DFT results

[DFT (r2SCAN)] Ba2MnTaO6 (P42/mmc): lead of the best altermagnetic order over the best other = -78.3 meV per magnetic atom